Calculated properties

With PBEsol+DMFT, we obtain for a (001)-oriented surface of NiPd₂ in Immm (12.2 Å slab) a largest lasting moment of a d shell in the paramagnet of 0.855 μB and a largest instantaneous moment of a d shell of 1.056 μB. With PBEsol+DMFT, we obtain for Co₆IrNi₅ in Cmmm a largest lasting moment of a d shell in the paramagnet of 1.060 μB, a largest instantaneous moment of a d shell of 1.697 μB and a mass enhancement of the quasiparticles of 2.557. With PBEsol+DMFT, we obtain for As₄Ca₂MnNi₃ in C222 a largest lasting moment of a d shell in the paramagnet of 3.148 μB and a largest instantaneous moment of a d shell of 3.377 μB. With PBEsol+DMFT, we obtain for Ni on the Al site (NiAl) in delafossite silver aluminate in R3̄m (25% Ni doping) a largest lasting moment of a d shell in the paramagnet of 1.371 μB and a largest instantaneous moment of a d shell of 1.639 μB. With PBEsol+DMFT, we obtain for AuFe₄Mo in F4̄3m ((001) plane strained biaxially by +1%) a largest lasting moment of a d shell in the paramagnet of 1.185 μB, a largest instantaneous moment of a d shell of 2.088 μB and a mass enhancement of the quasiparticles of 2.795. Calculations on Al2HfVN4 in R3m with PBEsol+DMFT yield a largest lasting moment of a d shell in the paramagnet of 0.484 μB, a largest instantaneous moment of a d shell of 1.814 μB and a mass enhancement of the quasiparticles of 1.562. Calculations on Au₂CuTi in P4/mmm with PBEsol+DMFT yield a largest lasting moment of a d shell in the paramagnet of 0.466 μB, a largest instantaneous moment of a d shell of 1.680 μB and a mass enhancement of the quasiparticles of 1.401. With PBEsol+DMFT, we obtain for Pd₅Si in C2/m a largest lasting moment of a d shell in the paramagnet of 0.021 μB, a largest instantaneous moment of a d shell of 0.690 μB and a mass enhancement of the quasiparticles of 1.051. With PBEsol+DMFT, we obtain for CoFeMnV in F4̄3m a largest lasting moment of a d shell in the paramagnet of 2.083 μB and a largest instantaneous moment of a d shell of 2.777 μB. With PBEsol+DMFT, we obtain for CaNiO₂ in Cmcm a largest lasting moment of a d shell in the paramagnet of 1.797 μB and a largest instantaneous moment of a d shell of 1.855 μB. With PBEsol+DMFT, we obtain for the (100) surface of BaVNiAs2 in I-4m2 (5.9 Å film) a largest lasting moment of a d shell in the paramagnet of 2.055 μB and a largest instantaneous moment of a d shell of 2.617 μB. With PBEsol+DMFT, we obtain for AlCMoTa in P6₃mc a largest lasting moment of a d shell in the paramagnet of 0.083 μB, a largest instantaneous moment of a d shell of 1.747 μB and a mass enhancement of the quasiparticles of 1.056. Calculations on Mn₂Ni₃Pt in P4/mmm with PBEsol+DMFT yield a largest lasting moment of a d shell in the paramagnet of 3.453 μB and a largest instantaneous moment of a d shell of 3.628 μB. With PBEsol+DMFT, we obtain for Cr5Ge3C in P63/mcm (-3.6% uniaxial strain along [0001], other dimensions held) a largest lasting moment of a d shell in the paramagnet of 0.502 μB, a largest instantaneous moment of a d shell of 1.975 μB and a mass enhancement of the quasiparticles of 1.478. With PBEsol+DMFT, we obtain for BaCoLaO₆Ru in I4̄ a largest lasting moment of a d shell in the paramagnet of 2.738 μB and a largest instantaneous moment of a d shell of 2.789 μB. With PBEsol+DMFT, we obtain for Cu substituting for Ge in L12 Mn3Ge in Pm-3m (1 in 8) a largest lasting moment of a d shell in the paramagnet of 3.012 μB and a largest instantaneous moment of a d shell of 3.320 μB. With PBEsol+DMFT, we obtain for FeSi₂Ti₂ in P4/mbm ((100) plane strained biaxially by +0.5%) a largest lasting moment of a d shell in the paramagnet of 0.719 μB, a largest instantaneous moment of a d shell of 1.816 μB and a mass enhancement of the quasiparticles of 1.874. With PBEsol+DMFT, we obtain for NaCoRhF6 in P312 a largest lasting moment of a d shell in the paramagnet of 2.926 μB and a largest instantaneous moment of a d shell of 2.938 μB. With PBEsol+DMFT, we obtain for RhTi₂ in I4/mmm a largest lasting moment of a d shell in the paramagnet of 0.036 μB, a largest instantaneous moment of a d shell of 1.624 μB and a mass enhancement of the quasiparticles of 1.145. With PBEsol+DMFT, we obtain for a (010)-oriented surface of MoTa₃ in P2₁/m (4.6 Å slab) a largest lasting moment of a d shell in the paramagnet of 0.091 μB, a largest instantaneous moment of a d shell of 1.748 μB and a mass enhancement of the quasiparticles of 1.026. With PBEsol+DMFT, we obtain for MnS₄Sc₂ in Fd3̄m (remark: not the ground state) a largest lasting moment of a d shell in the paramagnet of 4.748 μB and a largest instantaneous moment of a d shell of 4.775 μB. With PBEsol+DMFT, we obtain for AgCo₂Ru₂ in I4mm (same cell size and shape as Ru₂Co₂Cu) a largest lasting moment of a d shell in the paramagnet of 0.404 μB, a largest instantaneous moment of a d shell of 1.557 μB and a mass enhancement of the quasiparticles of 1.509. Calculations on MnGaGe in P4/nmm with PBEsol+DMFT yield a largest lasting moment of a d shell in the paramagnet of 1.817 μB and a largest instantaneous moment of a d shell of 2.516 μB. Calculations on CuNiPdPt in F4̄3m with PBEsol+DMFT yield a largest lasting moment of a d shell in the paramagnet of 0.648 μB, a largest instantaneous moment of a d shell of 1.073 μB and a mass enhancement of the quasiparticles of 1.742. Calculations on molybdenum monoarsenide in P6̄m2 with PBEsol+DMFT yield a largest lasting moment of a d shell in the paramagnet of 0.043 μB, a largest instantaneous moment of a d shell of 1.747 μB and a mass enhancement of the quasiparticles of 1.117. With PBEsol+DMFT, we obtain for Co₂NiRu in Cm (8 GPa) a largest lasting moment of a d shell in the paramagnet of 0.526 μB, a largest instantaneous moment of a d shell of 1.562 μB and a mass enhancement of the quasiparticles of 1.756. With PBEsol+DMFT, we obtain for As₂CaNi₂ in I4/mmm a largest lasting moment of a d shell in the paramagnet of 0.059 μB, a largest instantaneous moment of a d shell of 0.959 μB and a mass enhancement of the quasiparticles of 1.257. With PBEsol+DMFT, we obtain for In on the Co site (InCo) (site 1 of 2) in Cl₂Co₃O₁₀Se₄ in C2/m (substitution level 1/6) a largest lasting moment of a d shell in the paramagnet of 2.893 μB and a largest instantaneous moment of a d shell of 2.915 μB. Calculations on Cl₆MoZn in R3̄ with PBEsol+DMFT yield a largest lasting moment of a d shell in the paramagnet of 1.843 μB, a largest instantaneous moment of a d shell of 2.288 μB and a mass enhancement of the quasiparticles of 3.382. Calculations on Al on the vanadium site (Al_V) in MoTe₄V in P3̄m1 (substitution level 1/6) with PBEsol+DMFT yield a largest lasting moment of a d shell in the paramagnet of 1.751 μB and a largest instantaneous moment of a d shell of 2.501 μB. Calculations on Li₂O₆TeTi in R3 with PBEsol+DMFT yield a largest lasting moment of a d shell in the paramagnet of 0.000 μB and a largest instantaneous moment of a d shell of 1.153 μB.